{"compound": "Ag2MnZrSe4", "space_group": "Fmm2", "method": "PET-OMat-S+D3(BJ) (machine-learned potential)", "highest zone-centre vibration of the computed cell [cm⁻¹]": 262.9}
{"compound": "BaPdP", "space_group": "P213", "method": "r2SCAN", "bulk modulus [GPa]": 73}
{"compound": "Fr4TiSe4", "space_group": "I-42m", "method": "HSE06", "calculated band gap [eV]": 3.1}
{"compound": "Ba2Te2S5", "space_group": "P-1", "method": "HSE06", "calculated least direct gap [eV]": 1.35, "calculated band gap with spin-orbit coupling [eV]": 1.15, "calculated least direct gap with spin-orbit coupling [eV]": 1.35}
{"compound": "Sc4AsSe3", "space_group": "Cmmm", "system": "+3% uniaxial strain along [010]", "method": "r2SCAN", "calculated band gap [eV]": 0.0}
{"compound": "Mg2SbN3", "space_group": "C2/m", "system": "temperature: 300, grain: 50", "method": "HSE06", "lattice thermal conductivity in its best direction at 300 K by the Boltzmann equation in HSE06 [W/(m K)]": 15.33, "mean lattice thermal conductivity with one isotope of each element at 300 K by the Boltzmann equation in HSE06 [W/(m K)]": 14.71, "share of the heat-carrying phonons' scattering that is by four-phonon collisions at 300 K by the Boltzmann equation in HSE06 [%]": 3.9, "free path beyond which half of the heat is carried at 300 K by the Boltzmann equation in HSE06 [nm]": 88.0, "lattice thermal conductivity along a at 300 K by the Boltzmann equation in HSE06 [W/(m K)]": 15.33, "lattice thermal conductivity along b at 300 K by the Boltzmann equation in HSE06 [W/(m K)]": 15.04}
{"compound": "Cs2PdTe2", "space_group": "Pbam", "method": "PBEsol", "static dielectric constant": 11}
{"compound": "indium(II) sulfide (110) surface", "space_group": "Pnnm", "system": "terminated by S over S and In", "method": "r2SCAN", "outer atoms move out from slab middle (S) [Å]": -0.92}
{"compound": "Ba6In2O", "space_group": "P21/c", "method": "r2SCAN", "electrons outside the atoms per formula unit": 0.37}
{"compound": "Zr4NiGe", "space_group": "I422", "method": "PBEsol", "density of states within about 0.2 eV of the Fermi level [states/eV per atom]": 1.145, "shear modulus (Hill average) [GPa]": 30.56, "Young's modulus (Hill average) [GPa]": 84.76, "elastic constant C11 [GPa]": 180.3, "elastic constant C12 [GPa]": 97.11, "elastic constant C13 [GPa]": 116.1}
{"compound": "barytocalcite barium calcium carbonate", "system": "at 300 K", "method": "r2SCAN", "lattice thermal conductivity within one 100 nm grain (a) [W/(m K)]": 1.2, "lattice thermal conductivity within one 100 nm grain (c) [W/(m K)]": 0.92}
{"compound": "Ba4RhO6", "space_group": "R-3c", "method": "r2SCAN", "remark": "without LO-TO splitting", "highest zone-center phonon frequency [cm-1]": 508}
{"compound": "manganese(IV) carbonate", "space_group": "P21/c", "system": "at 600 K", "method": "r2SCAN+U", "median free path (heat carriers) [nm]": 9.8, "median speed (heat carriers) [km/s]": 3.7, "median lifetime (heat carriers) [ps]": 2.8}
{"compound": "RaEuZr2O6", "space_group": "P4/mmm", "method": "r2SCAN", "magnetisation [T]": 0.55}
{"compound": "NaHg2O2I", "space_group": "P6222", "system": "positive charge carriers (holes)", "method": "HSE06 + SOC", "Seebeck coefficient at 900 K (doping 1e+18 per cm³) [μV/K]": 746, "Seebeck coefficient at 900 K (doping 1e+19 per cm³) [μV/K]": 547, "Seebeck coefficient at 900 K (doping 1e+20 per cm³) [μV/K]": 350, "Seebeck coefficient at 900 K (doping 1e+21 per cm³) [μV/K]": 161}
{"compound": "SrZrF6", "space_group": "Cmme", "system": "Li on Sr's site", "method": "HSE06", "transition level above valence band (+1/-1) [eV]": 1.01, "transition level below conduction band (+1/-1) [eV]": 7.71}